Computed values

With DFT-r2SCAN, we obtain for PtScP in P-6m2 a PDOS(EF) of scandium 3d orbitals per eV per atom of Sc of 0.59, a PDOS(EF) of platinum 5d orbitals per eV per atom of Pt of 0.17 and a PDOS(EF) of phosphorus 3p orbitals per eV per atom of P of 0.19. With DFT-r2SCAN, we obtain for RuFe3Zr4 in P4/mmm a PDOS(EF) of zirconium 4d orbitals per eV per atom of Zr of 0.24, a PDOS(EF) of iron 3d orbitals per eV per atom of Fe of 0.29 and a PDOS(EF) of ruthenium 4d orbitals per eV per atom of Ru of 0.13. With DFT-r2SCAN, we obtain for Au2BaAs2 in C2/m a PDOS(EF) of barium 5d orbitals per eV per atom of Ba of 0.19, a PDOS(EF) of gold 5d orbitals per eV per atom of Au of 0.16, a PDOS(EF) of arsenic 4s orbitals per eV per atom of As of 0.039 and a PDOS(EF) of arsenic 4p orbitals per eV per atom of As of 0.63. With DFT-r2SCAN, we obtain for GaPd6La2Si in Pmmn a PDOS(EF) of lanthanum 5d orbitals per eV per atom of La of 0.54, a PDOS(EF) of lanthanum 4f orbitals per eV per atom of La of 0.061, a PDOS(EF) of palladium 4d orbitals per eV per atom of Pd of 0.24, a PDOS(EF) of gallium 4s orbitals per eV per atom of Ga of 0.034, a PDOS(EF) of gallium 4p orbitals per eV per atom of Ga of 0.71 and a PDOS(EF) of silicon 3p orbitals per eV per atom of Si of 0.72.